First-principles data

PBEsol on HSE06 bands + SOC gives HfZrN2O (I4mm) a basal-plane hole mobility at 300 K of 110.3 cm2/V·s, a μh,c (300 K) of 0.549 cm2/V·s, a μp (∥ stress, 300 K) of 110.3 cm2/V·s and a 300 K mobility of holes averaged over directions perpendicular to the stress of 55.40 cm2/V·s. PBEsol on HSE06 bands + SOC predicts that 2H-WS2 (P63/mmc) has a basal-plane hole mobility at 300 K of 997.5 cm2/V·s, a μh,c (300 K) of 602.1 cm2/V·s, a μp (∥ stress, 300 K) of 997.5 cm2/V·s and a 300 K mobility of holes averaged over directions perpendicular to the stress of 799.8 cm2/V·s.